Simulation summary

crystal  symmetry  system  method  lowest q = 0 optical phonon frequency ν_opt (minus sign if imaginary) [cm^-1]
trigonal PbAg₂S₂  P-3m1, No. 164  on the lattice of BaAg2S2  r2SCAN meta-GGA  -64.88